Calculated properties

[r²SCAN+U] CaFe2(P2O7)2 (No. 2): CV at 50 K = 48 J/(mol K), CV at 100 K = 136 J/(mol K), CV at 200 K = 262 J/(mol K), CV at 298 K = 338 J/(mol K), CV at 600 K = 449 J/(mol K), CV at 1000 K = 494 J/(mol K)
[r²SCAN] intermetallic Sr3Mg4Ag4 (No. 71): distance to the convex hull = 13 meV/atom, cohesive energy = 2.38 eV per atom, N(EF) = 0.50 per eV per atom, Sommerfeld constant without mass enhancement = 13.1 mJ/(mol K²), density = 4.52 g cm⁻³
[r²SCAN] intermetallic Ni2Pd8Ag (No. 12): distance to the convex hull = 23 meV/atom, cohesive energy = 4.10 eV per atom, N(EF) = 0.69 per eV per atom, Sommerfeld constant without mass enhancement = 18.0 mJ/(mol K²), density = 11.18 g cm⁻³
[r²SCAN] Ti3IrO (titanium iridium oxide) (No. 140): distance to the convex hull = 6 meV/atom, cohesive energy = 6.40 eV per atom, N(EF) = 0.54 per eV per atom, Sommerfeld constant without mass enhancement = 6.40 mJ/(mol K²), density = 8.70 g cm⁻³, formation energy per atom including spin-orbit coupling = -1.596 eV per atom
[r²SCAN+rVV10] Ba5RhP (barium rhodium phosphide) (No. 11): distance to the convex hull = 64 meV/atom, cohesive energy = 3.43 eV per atom, N(EF) = 0.43 per eV per atom, Sommerfeld constant without mass enhancement = 7.14 mJ/(mol K²), density = 4.36 g cm⁻³
[r²SCAN] PdPt2B2 (Cc): distance to the convex hull = 42 meV/atom, cohesive energy = 5.80 eV per atom, N(EF) = 0.14 per eV per atom, Sommerfeld constant without mass enhancement = 1.60 mJ/(mol K²), density = 14.09 g cm⁻³, formation energy per atom including spin-orbit coupling = -0.212 eV per atom
[r²SCAN] intermetallic Mo2Pd6Pt (No. 12): distance to the convex hull = 50 meV/atom, cohesive energy = 4.71 eV per atom, N(EF) = 0.88 per eV per atom, Sommerfeld constant without mass enhancement = 18.72 mJ/(mol K²), density = 12.66 g cm⁻³, formation energy per atom including spin-orbit coupling = -0.095 eV per atom
[r²SCAN] La3Ni3Sb4 (lanthanum nickel antimonide) (No. 220): distance to the convex hull = 77 meV/atom, cohesive energy = 4.50 eV per atom, N(EF) = 0.95 per eV per atom, Sommerfeld constant without mass enhancement = 22.4 mJ/(mol K²), density = 7.69 g cm⁻³, formation energy per atom including spin-orbit coupling = -0.910 eV per atom
[r²SCAN] Ca2Pd2In (C2/c): CV at 50 K = 51.0 J/(mol K), CV at 100 K = 94.5 J/(mol K), CV at 200 K = 115.5 J/(mol K), CV at 298 K = 120.5 J/(mol K), CV at 600 K = 123.5 J/(mol K), CV at 1000 K = 124.5 J/(mol K)
[r²SCAN] β′-molybdenum trioxide (MoO3) (No. 14): entropy of lattice vibrations at 50 K = 4.8 J/(mol K), entropy of lattice vibrations at 100 K = 18.0 J/(mol K), entropy of lattice vibrations at 200 K = 48.4 J/(mol K), entropy of lattice vibrations at 298 K = 74.4 J/(mol K), entropy of lattice vibrations at 600 K = 132.0 J/(mol K), entropy of lattice vibrations at 1000 K = 179.6 J/(mol K) [lab value: MoO3 (Pnma): standard entropy = 18.7 cal/(mol K) (298 K)]
[r²SCAN] intermetallic La3MgIn2 (No. 123): distance to the convex hull = 51 meV/atom, cohesive energy = 3.52 eV per atom, N(EF) = 0.74 per eV per atom, Sommerfeld constant without mass enhancement = 10.38 mJ/(mol K²), density = 5.92 g cm⁻³
[PBEsol+DMFT] Fe3GaN (iron gallium nitride) (No. 63), +1% equibiaxial strain in (001): Sommerfeld coefficient = 104.70 mJ/(mol K²)
[r²SCAN+U] AgZnFeF6 (silver zinc iron fluoride) (No. 163): CV at 50 K = 51.3 J/(mol K), CV at 100 K = 104.4 J/(mol K), CV at 200 K = 168.3 J/(mol K), CV at 298 K = 194.4 J/(mol K), CV at 600 K = 216.0 J/(mol K), CV at 1000 K = 221.4 J/(mol K)
[r²SCAN] Ag2PSe4 (No. 63): CV at 50 K = 86.8 J/(mol K), CV at 100 K = 128.1 J/(mol K), CV at 200 K = 156.1 J/(mol K), CV at 298 K = 165.2 J/(mol K), CV at 600 K = 172.2 J/(mol K), CV at 1000 K = 173.6 J/(mol K)
[r²SCAN] intermetallic LaY2Au6 (No. 71): distance to the convex hull = 84 meV/atom, cohesive energy = 4.46 eV per atom, N(EF) = 0.49 per eV per atom, Sommerfeld constant without mass enhancement = 10.44 mJ/(mol K²), density = 12 g cm⁻³, formation energy per atom including spin-orbit coupling = -0.839 eV per atom
[r²SCAN] Ba2Pd6CuP (R-3m): distance to the convex hull = 89 meV/atom, cohesive energy = 4.14 eV per atom, N(EF) = 0.16 per eV per atom, Sommerfeld constant without mass enhancement = 3.7 mJ/(mol K²), density = 8.13 g cm⁻³
[r²SCAN+rVV10] BaAu2SnSb (barium gold tin antimonide) (No. 119): distance to the convex hull = 94 meV/atom, cohesive energy = 3.82 eV per atom, N(EF) = 0.34 per eV per atom, Sommerfeld constant without mass enhancement = 4.05 mJ/(mol K²), density = 9.73 g cm⁻³, formation energy per atom including spin-orbit coupling = -0.603 eV per atom
[r²SCAN+rVV10] amorphous hafnium yttrium zirconium oxide (Y/(Hf+Y+Zr) = 0.15, Zr/(Hf+Y+Zr) = 0.07) (remark: a learned potential made the glass): S_vib(300 K) = 2.47 k_B per atom, zero-point energy = 66.2 meV/atom
[r²SCAN] Sr2Pt5B4 (strontium platinum boride) (No. 12): distance to the convex hull = 77 meV/atom, cohesive energy = 5.78 eV per atom, N(EF) = 0.22 per eV per atom, Sommerfeld constant without mass enhancement = 5.6 mJ/(mol K²), density = 11.65 g cm⁻³, formation energy per atom including spin-orbit coupling = -0.600 eV per atom
[PBEsol+DMFT] intermetallic ZrTiPd (No. 107): Sommerfeld coefficient = 8.901 mJ/(mol K²)
[a learned potential, harmonic, at constant volume, without any electrons' part, on a structure that the potential relaxed and DFT didn't] trifluorosulfonium tetrafluoroborate ((SF3)(BF4)) (No. 160): lattice specific heat Cv at 298 K (harmonic phonons, ML potential) = 153.9 J/(mol K)
[r²SCAN] Cs2BiCu3F12 (cesium bismuth copper fluoride) (No. 166): distance to the convex hull = 29 meV/atom, cohesive energy = 3.72 eV per atom, N(EF) = 0.10 per eV per atom, Sommerfeld constant without mass enhancement = 4.1 mJ/(mol K²), density = 5.13 g cm⁻³, formation energy per atom including spin-orbit coupling = -2.247 eV per atom
[r²SCAN] Ti8Ni3Pd (P4/mmm): distance to the convex hull = 2 meV/atom, cohesive energy = 4.95 eV per atom, N(EF) = 0.66 per eV per atom, Sommerfeld constant without mass enhancement = 18.7 mJ/(mol K²), density = 6.21 g cm⁻³
[r²SCAN, harmonic] ε-dititanium nitride (Ti2N): r2SCAN ratio of the top to the bottom of the first phonon gap (1 if gapless) = 1.24, zero-point energy (r2SCAN) = 67.0 meV/atom, lattice vibrational entropy (r2SCAN, T = 298 K) = 51.6 J/(mol K)